First-principles data

compound, symmetry, system, functional, remark, result
monoclinic Al₂O₃ (100)/cubic RuAl (110), -, -, r2SCAN+rVV10, this method missed its lab check, film electronic permittivity (out-of-plane) 3.02
C₈H₇IO, #9, -, r2SCAN+rVV10 shifted to the HSE06 gap, -, static index of refraction (electronic only) 1.87; optical dielectric constant 3.48; optical constant n at 589 nm 1.94; birefringence Δn at long wavelengths 0.504; optical birefringence at 589 nm 0.609; V-number 15
Ni (111) in contact with orthorhombic perovskite-structured YAlO₃ (100), -, -, r2SCAN+rVV10, -, equilibrium interface separation d_eq 1.74 angstrom
Cu₂Al₂Te₃S(111̄) surface, #5, "terminated by CuAlTeS over Al, from the bulk band edges", r2SCAN+rVV10, -, surface ionization potential (IP) 5.05 eV
GdPdSn, #62, -, r2SCAN, "metallic, and in good metals electrons carry most of the heat", B/G 2.49; longitudinal elastic wave velocity (v_l) 3.97 km/s; shear-wave speed c_s 2.03 km/s; average acoustic velocity 2.27 km/s; Debye temperature θ_D 240 K; lower limit of lattice thermal conductivity 0.56 W/(m K)
Mg2Au6Zn, P42/mnm, -, r2SCAN, -, 5d orbital population per Au atom (occupied states) 9.8; Au 5d-band center vs. E_F (occupied states) -4.77 eV; 3d orbital population per Zn atom (occupied states) 10; Zn 3d-band center vs. E_F (occupied states) -7.74 eV
Li₅PuO₅, #12, -, r2SCAN+U, -, nearest-neighbour Li–O distance 1.92 angstrom; nearest-neighbour Pu–O distance 2.07 angstrom
Ta₂CoRu₃, #166, -, PBEsol, -, volume 14.4 Å³/atom
CaYAgSe₃, #63, -, LDA, doubtful: it includes the strain energy of another functional's geometry, formation energy -1.47 eV per atom
GeSi₅(001) surface, #13, 12.3 Å film with H-terminated surfaces, sX-LDA, -, surface electron affinity (EA) 3.92 eV
C₁₈H₁₄O₂Se₂, #2, -, r2SCAN+D3(BJ), -, volumetric mass density 1.826 g/cm³; mean nearest-neighbor separation 1.174 angstrom; a 3.859 angstrom; cell length b 10.05 angstrom; unit-cell edge length c 10.78 angstrom; mean bond length between the Se site and its 2 nearest neighbours 1.874 angstrom
V3WFe2, Cmmm, -, r2SCAN, -, density of states at the Fermi level with spin-orbit coupling 0.73 per eV per atom; cohesive energy per atom with spin-orbit coupling (SOC) 5.15 eV per atom
BaPdTe, I41md, "As on Te's site, in the growth that favours it most", r2SCAN+rVV10 with HSE06 band edges, further charges may be stable, "formation energy (charge -1, Fermi level at VBM) 1.10 eV"
ZrCoGe, Pnma, "(010) surface, 5.8 Å film", r2SCAN+rVV10, -, surface energy γ 2.45 J/m^2
Ta₄NiCo, #97, -, PBEsol, without LO-TO splitting, ω_max(Γ) 339 cm-1
MgSnCoF₆, #149, -, HSE06, -, calculated electronic band gap 4.78 eV